First-principles data

| formula | space group | case | theory | remark | result |
|---|---|---|---|---|---|
| orthorhombic NiCoRuO4 | Imma | double counting: fixed, bands: pbesol, kelvin: 600 | PBEsol+DMFT at 600 K with a fixed double counting | - | minimum of the magnetic-ion character at the VBM and at the CBM (DMFT, 0 if gapless or if the gap is set by a wide band) 68 % |
| triclinic K2Cu3Ge5O14 | P-1 | - | PBEsol+DMFT at 600 K | - | minimum of the magnetic-ion character at the VBM and at the CBM (DMFT, 0 if gapless or if the gap is set by a wide band) 53 % |
| hexagonal MnRu3 | P63/mmc | - | PBEsol+DMFT at 600 K with a fixed double counting | - | minimum of the magnetic-ion character at the VBM and at the CBM (DMFT, 0 if gapless or if the gap is set by a wide band) 0.00 % |
| cubic Mn2MoIn | Fm-3m | double counting: fixed, bands: pbesol, kelvin: 600 | PBEsol+DMFT at 600 K with a fixed double counting | - | minimum of the magnetic-ion character at the VBM and at the CBM (DMFT, 0 if gapless or if the gap is set by a wide band) 0.00 % |
| MnFe4Ge3 | Pm | double counting: fixed, bands: pbesol, kelvin: 600 | PBEsol+DMFT at 600 K with a fixed double counting | - | minimum of the magnetic-ion character at the VBM and at the CBM (DMFT, 0 if gapless or if the gap is set by a wide band) 0.00 %; site-averaged persistent magnetic moment μ_Mn in DMFT 3.10 μ_B |
| tetragonal TiTaFe4Al2 | P4/mmm | double counting: fixed, kelvin: 600 | r2SCAN+DMFT at 600 K with a fixed double counting | - | minimum of the magnetic-ion character at the VBM and at the CBM (DMFT, 0 if gapless or if the gap is set by a wide band) 0.00 % |
| rhombohedral CrRu3Si4 | R3 | double counting: fixed, bands: pbesol, kelvin: 600 | PBEsol+DMFT at 600 K with a fixed double counting | - | minimum of the magnetic-ion character at the VBM and at the CBM (DMFT, 0 if gapless or if the gap is set by a wide band) 0.00 % |
| monoclinic Fe3N3H2 | Cm | double counting: fixed, bands: pbesol, kelvin: 600 | PBEsol+DMFT at 600 K with a fixed double counting | - | minimum of the magnetic-ion character at the VBM and at the CBM (DMFT, 0 if gapless or if the gap is set by a wide band) 0.00 %; site-averaged persistent magnetic moment μ_Fe in DMFT 2.67 μ_B |
| tetragonal SmCr2Si2 | P4/mmm | - | r2SCAN+DMFT at 600 K with a fixed double counting | 4f levels left out | minimum of the magnetic-ion character at the VBM and at the CBM (DMFT, 0 if gapless or if the gap is set by a wide band) 0.00 % |
| orthorhombic VSe5 | Cmcm | - | PBEsol+DMFT at 600 K with a fixed double counting | - | minimum of the magnetic-ion character at the VBM and at the CBM (DMFT, 0 if gapless or if the gap is set by a wide band) 0.00 % |
| tetragonal MnGaSi | P4/nmm | double counting: fixed, bands: pbesol, kelvin: 600 | PBEsol+DMFT at 600 K with a fixed double counting | - | minimum of the magnetic-ion character at the VBM and at the CBM (DMFT, 0 if gapless or if the gap is set by a wide band) 0.00 %; site-averaged persistent magnetic moment μ_Mn in DMFT 1.83 μ_B |
| Li4Ni3Pd3Nb2O16 | P1 | - | r2SCAN+DMFT at 600 K | - | minimum of the magnetic-ion character at the VBM and at the CBM (DMFT, 0 if gapless or if the gap is set by a wide band) 0.00 % |